Simulation summary

Q: What does rVV10 give for carbon diselenide (CSe2) [P4_2/mnm, tetragonal] (+0.75% [110]/[001] shear strain)?
A: The strain energy E_s is 0.016 meV per atom and the tangential stress is 0.024 GPa.

Task: estimate the HSE result for IrScSi3 [I4mm, tetragonal] (at the lattice parameters of YIrSi3).
Answer: mean density of states in a window of roughly ±0.2 eV centred on E_F 0.209 states/eV per atom